DFT results

1. NaCl-type yttrium monotelluride: LDA unit-cell volume 219.0 Å³, number of formula units Z 4, volume per atom 27.38 Å³
2. bismuth telluroiodide (BiTeI) (space group P3m1): rVV10 volume of the unit cell 118.1 Å³, number of atoms in the cell 3
3. In2Hf2O7 (space group C2/m): SevenNet-0 (machine-learned potential) unit cell volume 340.5 Å³, number of formula units Z 2
4. Cs2In3I11 (space group C2): GGA-PBE volume of the conventional unit cell 3584 Å³, number of atoms in the cell 32
5. LiMg$_{6}$InO$_{8}$ (space group Fm-3m): r2SCANh volume of the unit cell (64 atoms) 613.8 Å³, volume per atom 9.590 Å³
6. MgY2Al (space group Fm-3m): CHGNet 0.3.0 (machine-learned potential) unit cell volume 407.3 Å³, number of formula units Z 4
7. aluminum tantalate (AlTaO$_{4}$) (space group I4$_{1}$md): PET-OMat-S (machine-learned potential) conventional cell volume (Z = 4) 254.2 Å³
8. Zr$_{2}$NP (space group R-3m): rev-vdW-DF2 unit cell volume (hexagonal axes, 12 atoms) 181.1 Å³, volume per atom 15.09 Å³